Task: estimate the r2SCAN+D3(BJ) result for S (P3221).
Answer: cell volume (3 atoms) 73.81 Å³